DFT results

r²SCAN+rVV10 and r²SCAN gives Cr1 Cu2 S4 (space group I-42m, tetragonal) a maximum longitudinal piezoelectric coefficient e_33* of 0.05 C/m2, a maximum d_33 over all directions of 2.2 pC/N, a maximum piezoelectric strain constant in shear of 6.4 pC/N, a magnitude of d_h of 0.0 pC/N, a piezoelectric voltage constant g_33 maximized over crystal orientation of 25.9 mV m/N and a highest electromechanical coupling constant K² (thickness mode) of 0.0 %.

r²SCAN+rVV10 gives Au1 Mn1 Se2 (space group Ibam, orthorhombic) a per-atom electron population of the occupied Mn(3d) states of 5.4, a centroid of the occupied Mn 3d PDOS (E_F = 0) of -2.85 eV, a per-atom electron population of the occupied Au(5d) states of 9.6, a centroid of the occupied Au 5d PDOS (E_F = 0) of -3.83 eV, a per-atom electron population of the occupied Se(4p) states of 4.5 and a centroid of the occupied Se 4p PDOS (E_F = 0) of -2.96 eV.

r²SCAN gives Hf2Pd (space group Fd-3m) a theoretical E_gap of 0.00 eV.

r²SCAN gives Au1 C2 Ga1 Mn4 (space group P-6m2, hexagonal) an absolute value of the spin moment μ_S at the C site (SOC included) of 0.29 Bohr magnetons.

r²SCAN gives Ca1 Ga4 Mg2 (space group C2/c, monoclinic) a shear modulus of 30 GPa and a Young's modulus of 76 GPa.

r²SCAN gives NaPu2F6 (space group I4/mmm) a V/N of 15.3 Å³/atom.

r²SCAN+rVV10 predicts that indium-germanium-selenium glass (11 at.% In, 19 at.% Ge and 70 at.% Se) (remark: a learned potential made the glass; its conductivities tend to be high) has a glass-limit thermal conductivity at 300 K from Cahill's formula of 0.27 W m-1 K-1, a high-temperature k_min from the Cahill model of 0.27 W m-1 K-1, a longitudinal acoustic (LA) sound velocity v_LA of 2.25 km/s and a transverse sound velocity of 1.22 km/s.

PET-MAD-S 1.6 (machine-learned potential) gives Al1 As1 In2 P2 (space group P3m1, trigonal) ((0001) biaxial strain, ε = -3%) a strain energy per atom of 20.28 meV atom⁻¹ and a mean in-plane stress (negative in compression) of -4.591 GPa.

r²SCAN+rVV10 with HSE06 band edges predicts that a Te antisite on the Zn site (TeZn) in ordered Cd0.75Zn0.25Te (space group I-42m, tetragonal) (remark: further charges may be stable) has a (+/2+) defect level above the top of the valence band of 0.13 eV, a (+/2+) defect level below the bottom of the conduction band of 1.58 eV, a (0/+) defect level above the top of the valence band of 0.49 eV, a (0/+) defect level below the bottom of the conduction band of 1.22 eV, a (2-/0) defect level above the top of the valence band of 1.28 eV and a (2-/0) defect level below the bottom of the conduction band of 0.43 eV.

r²SCAN+rVV10 with HSE06 band edges gives Se vacancy in GeSeS (space group P21/c) a ZPL energy for hole capture by the -1 charge state of 1.90 eV, an E_rel (h⁺ capture at q = -1) of 0.63 eV, an avg. phonon energy (h⁺ capture at q = -1) of 20 meV, a lower bound on the electron–phonon coupling strength (Huang–Rhys S) for hole capture at defect charge -1 of 30.8, a crossing-point barrier for nonradiative multiphonon hole capture by the center in charge state -1 of 0.64 eV and a PL band maximum ħω_max for radiative capture of a VBM hole in charge state -1 of 1.27 eV.

r²SCAN+U predicts that the (103) facet of inverse spinel manganese ferrite (space group P4122, tetragonal) (remark: may be polar) has a specific surface energy of 1.26 J/m².

r²SCAN gives NaScS2 (space group R-3m) a shear modulus of 38.7 GPa, a Young's modulus of 94.7 GPa, a Poisson's ratio (μ) of 0.22, a density of 2.73 g/cc, a B of 55.9 GPa and a universal elastic anisotropy (A_U) of 0.34.